DFT results

Formula & Symmetry & Functional & Result \\
\hline
SbSe & Cmce, No. 64 & r2SCAN+D4 & area-normalized exfoliation energy 27.3 meV Å⁻²; exfoliation energy without dispersion correction 14.49 meV Å⁻² \\
RbMnPdCl6 & Cm & r2SCAN+U+rVV10 & θ$_{CW}$ -62 K \\